Calculated properties

orthorhombic ZrMo3C2N2 (space group Pmmm) by r2SCAN -> unit cell volume 85.79 Å³, number of atoms in the cell 8
2H-CuGaO2 (space group P63/mmc) by mBEEF -> unit cell volume 88.35 Å³, number of atoms in the cell 8
trigonal ordered Ga0.5Al0.5As (space group P3m1) by GFN1-xTB (tight binding) -> unit cell volume 273.6 Å³, number of atoms in the cell 12
rhombohedral LaInSn3Se5 (space group R3m) by r2SCAN -> unit cell volume (hexagonal axes) 888.6 Å³, number of formula units Z 3
rhombohedral Ni2InRuO6 (space group R3) by r2SCAN+U -> unit cell volume (hexagonal axes) 322.8 Å³, number of atoms in the cell 30, volume per atom 10.76 Å³
orthorhombic In3B2P3As2 (space group Imm2) by PBEsol+D3(BJ) -> unit cell volume (20 atoms) 398.6 Å³
cubic Sr4ThC9 (space group Im-3m) by r2SCAN -> unit cell volume (Z = 2) 480.5 Å³, volume per atom 17.16 Å³
orthorhombic SrPoO3 (space group Pnma) by r2SCAN+rVV10 -> unit cell volume (Z = 4) 312.8 Å³
Sr3Ni4Ga2 (space group C2/m) by r2SCAN -> unit cell volume (18 atoms) 375.8 Å³
Cu6In3ScGa2O12 (space group P-31m) by PBEsol -> unit cell volume 302.1 Å³, number of formula units Z 1
rhombohedral Pb7SSe5Te (space group R3m) by r2SCAN -> unit cell volume (hexagonal axes) 1250 Å³, number of formula units Z 3
orthorhombic LiNiPO4 (space group Pnma) by BEEF-vdW -> unit cell volume (Z = 4) 285.6 Å³